Calculated properties

W5Te2Se2S6 (space group P-6) / HSE06+D3 / net spin moment: 0.0 Bohr magnetons per atom
Bi₄Pt₃Te₂ (space group P31m, #157), (101̄0)-oriented surface, 6.1 Å slab / DFT-PBEsol / surface energy per unit area: 0.8 J/m^2
Br₆MnTl₄ (space group P4/mnc, #128) / r2SCAN+U+rVV10 / Néel temperature: 1.3 K / T_ord (mean field): 1.9 K / asymptotic Curie temperature: -3.6 K / magnon bandwidth: 0.23 meV / speed of the fastest magnons: 0.14 km/s
Pd2PtSn2 (space group Cmc21) / DFT (r2SCAN) / ħω_p: 4.82 eV / rms band velocity at the Fermi level: 6.84 ×10⁵ m/s / figure of merit ρ_0λ: 15.4 ×10⁻¹⁶ Ω m² / minimum plasma energy ħω_p: 3.50 eV / largest principal plasma frequency: 5.79 eV / ρλ along the most favorable axis: 11.5 ×10⁻¹⁶ Ω m²